Computed values

SrGaF5 in C2/c | DFT-HSE06 | average distance between Sr and its 7 nearest neighbours 2.471 angstrom